Calculated properties

BaNdN (space group P4/nmm)
functional: HSE12
remark: another spin order may be lower
magnetic moment per formula unit: 3.05 μB

HgSeS₂ (space group #15)
functional: r2SCAN meta-GGA
magnetic moment per formula unit: 0.00 μB

NbW₈ (space group #148)
functional: r2SCAN meta-GGA
magnetic moment per formula unit: 0.00 μB

Ba₃SrCuO₅ (space group #59)
functional: r2SCAN meta-GGA
magnetic moment per formula unit: 0.00 μB

Eu₄Ir (space group #141)
functional: r2SCAN meta-GGA
magnetic moment per formula unit: 29.29 μB

CsAg₂Sc₃Te₆ (space group #12)
functional: HSEsol
magnetic moment per formula unit: 0.00 μB

MnPt₅Si (space group #123)
functional: r2SCAN meta-GGA
magnetic moment per formula unit: 4.36 μB

barium metaniobate (BaNb₂O₆) (space group #38)
functional: r2SCAN meta-GGA
magnetic moment per formula unit: 0.00 μB

NiPd (space group #187)
functional: DFT (PBE)
magnetic moment per formula unit: 1.06 μB

CsFe₄O₅F (space group #12)
functional: r2SCAN meta-GGA
magnetic moment per formula unit: 0.00 μB

Pb₈O₇S (space group #6)
functional: r2SCAN+rVV10
magnetic moment per formula unit: 0.00 μB

CaFe₂ZrO₆ (space group #146)
functional: DFT-LDA
magnetic moment per formula unit: 0.00 μB

CsPb2F6 (space group Fm-3m)
functional: r2SCAN meta-GGA
magnetic moment per formula unit: 0.00 μB

InAsSe3 (space group Cmc21)
functional: HSE06+D3
magnetic moment per formula unit: 0.00 μB

Y₂CuO₂ (space group #139)
functional: r2SCAN meta-GGA
magnetic moment per formula unit: 0.00 μB

Cr₂SnO₅ (space group #36)
functional: r2SCAN meta-GGA
remark: another spin order may be lower
magnetic moment per formula unit: 6.0 μB